{"compound": "Ca2LuRuO6", "space_group": "P21/c", "system": "T/K = 300", "method": "DFT-r2SCAN", "lattice thermal conductivity along the a axis [W/m-K]": 3.9, "LTC along the b-axis [W/m-K]": 3.9, "LTC along the c-axis [W/m-K]": 3.9}
{"compound": "Cu3NbSeS3", "space_group": "R3m", "system": "T/K = 600", "method": "DFT-r2SCAN", "lattice thermal conductivity [W/m-K]": 2.2, "isotopically pure lattice thermal conductivity [W/m-K]": 2.2, "κ_ph with boundary scattering for 100 nm grains [W/m-K]": 1.5, "phononic thermal diffusivity [mm²/s]": 1.1, "volumetric heat capacity at constant volume [MJ/(m³ K)]": 1.91, "heat-capacity-weighted anharmonic linewidth (% of frequency)": 6.0}
{"compound": "olivine cobalt(III) phosphate", "system": "T/K = 300", "method": "r2SCAN+U", "lattice thermal conductivity [W/m-K]": 6.8, "isotopically pure lattice thermal conductivity [W/m-K]": 6.8, "κ_ph with boundary scattering for 100 nm grains [W/m-K]": 4.6, "phononic thermal diffusivity [mm²/s]": 2.7, "volumetric heat capacity at constant volume [MJ/(m³ K)]": 2.46, "heat-capacity-weighted anharmonic linewidth (% of frequency)": 2.0}
{"compound": "CaBi2O4", "space_group": "C2/m", "system": "T/K = 300", "method": "r2SCAN+rVV10", "lattice thermal conductivity along the a axis [W/m-K]": 2.9, "LTC along the b-axis [W/m-K]": 6.5, "LTC along the c-axis [W/m-K]": 3.3}
{"compound": "BaMg2Si2O7", "space_group": "C2/c", "system": "at 600 K", "method": "DFT-r2SCAN", "lattice thermal conductivity along the a axis [W/m-K]": 1.1, "LTC along the b-axis [W/m-K]": 1.6, "LTC along the c-axis [W/m-K]": 1.5}
{"compound": "lead selenide (PbSe)", "space_group": "Cm", "system": "T/K = 300", "method": "r2SCAN+rVV10", "lattice thermal conductivity [W/m-K]": 0.83, "isotopically pure lattice thermal conductivity [W/m-K]": 0.83, "κ_ph with boundary scattering for 100 nm grains [W/m-K]": 0.68, "phononic thermal diffusivity [mm²/s]": 0.60, "volumetric heat capacity at constant volume [MJ/(m³ K)]": 1.37, "heat-capacity-weighted anharmonic linewidth (% of frequency)": 3.2, "experimental value": "PbSe (cubic, Fm-3m): thermal conductivity = 1.7 W/(m K) (single crystal, 300 K)"}
{"compound": "K2ThSeS2", "space_group": "C2/m", "system": "at 600 K", "method": "r2SCAN+rVV10", "lattice thermal conductivity [W/m-K]": 0.85, "isotopically pure lattice thermal conductivity [W/m-K]": 0.85, "κ_ph with boundary scattering for 100 nm grains [W/m-K]": 0.75, "phononic thermal diffusivity [mm²/s]": 0.62, "volumetric heat capacity at constant volume [MJ/(m³ K)]": 1.37, "heat-capacity-weighted anharmonic linewidth (% of frequency)": 7.2}
{"compound": "2H delafossite silver cobalt oxide", "system": "T/K = 600", "method": "r2SCAN+U", "lattice thermal conductivity along the a axis [W/m-K]": 42, "LTC along the b-axis [W/m-K]": 42, "LTC along the c-axis [W/m-K]": 19}
{"compound": "CaSi2B2O8", "space_group": "P-1", "system": "T/K = 600", "method": "DFT-r2SCAN", "lattice thermal conductivity [W/m-K]": 3.0, "isotopically pure lattice thermal conductivity [W/m-K]": 3.0, "κ_ph with boundary scattering for 100 nm grains [W/m-K]": 2.8, "phononic thermal diffusivity [mm²/s]": 0.72, "volumetric heat capacity at constant volume [MJ/(m³ K)]": 4.15, "heat-capacity-weighted anharmonic linewidth (% of frequency)": 5.8}
{"compound": "BaCuScSe3", "space_group": "Cmcm", "system": "T/K = 300", "method": "DFT-r2SCAN", "lattice thermal conductivity along the a axis [W/m-K]": 3.3, "LTC along the b-axis [W/m-K]": 1.6, "LTC along the c-axis [W/m-K]": 2.0}
{"compound": "Ca2LaTaO6", "space_group": "Pc", "system": "at 300 K", "method": "DFT-r2SCAN", "lattice thermal conductivity [W/m-K]": 1.7, "isotopically pure lattice thermal conductivity [W/m-K]": 1.7, "κ_ph with boundary scattering for 100 nm grains [W/m-K]": 1.4, "phononic thermal diffusivity [mm²/s]": 0.71, "volumetric heat capacity at constant volume [MJ/(m³ K)]": 2.45, "heat-capacity-weighted anharmonic linewidth (% of frequency)": 4.7}
{"compound": "cobalt antimonate (CoSb2O6)", "space_group": "P42/mnm", "system": "T/K = 600", "method": "r2SCAN+U", "lattice thermal conductivity [W/m-K]": 12, "isotopically pure lattice thermal conductivity [W/m-K]": 12, "κ_ph with boundary scattering for 100 nm grains [W/m-K]": 8.2, "phononic thermal diffusivity [mm²/s]": 3.6, "volumetric heat capacity at constant volume [MJ/(m³ K)]": 3.35, "heat-capacity-weighted anharmonic linewidth (% of frequency)": 2.0}
{"compound": "Ba2InNbO6", "space_group": "Fm-3m", "system": "at 600 K", "method": "DFT-r2SCAN", "lattice thermal conductivity [W/m-K]": 2.8, "isotopically pure lattice thermal conductivity [W/m-K]": 2.8, "κ_ph with boundary scattering for 100 nm grains [W/m-K]": 2.5, "phononic thermal diffusivity [mm²/s]": 1.0, "volumetric heat capacity at constant volume [MJ/(m³ K)]": 2.74, "heat-capacity-weighted anharmonic linewidth (% of frequency)": 6.1}
{"compound": "Li8TaNb7O24", "space_group": "R3", "system": "T/K = 300", "method": "DFT-r2SCAN", "lattice thermal conductivity along the a axis [W/m-K]": 3.5, "LTC along the b-axis [W/m-K]": 3.5, "LTC along the c-axis [W/m-K]": 4.2}
{"compound": "PbVO3Cl", "space_group": "Pnma", "system": "T/K = 300", "method": "r2SCAN+rVV10", "lattice thermal conductivity [W/m-K]": 1.9, "isotopically pure lattice thermal conductivity [W/m-K]": 2.0, "κ_ph with boundary scattering for 100 nm grains [W/m-K]": 1.8, "phononic thermal diffusivity [mm²/s]": 0.91, "volumetric heat capacity at constant volume [MJ/(m³ K)]": 2.13, "heat-capacity-weighted anharmonic linewidth (% of frequency)": 4.4}
{"compound": "lithium ditungstate (Li2W2O7)", "space_group": "P-1", "system": "T/K = 300", "method": "DFT-r2SCAN", "lattice thermal conductivity [W/m-K]": 4.4, "isotopically pure lattice thermal conductivity [W/m-K]": 4.4, "κ_ph with boundary scattering for 100 nm grains [W/m-K]": 2.8, "phononic thermal diffusivity [mm²/s]": 1.8, "volumetric heat capacity at constant volume [MJ/(m³ K)]": 2.42, "heat-capacity-weighted anharmonic linewidth (% of frequency)": 2.5}